r²SCAN+rVV10 gives Na2HfS3 [No. 12] a V/N of 20.4 A^3/atom.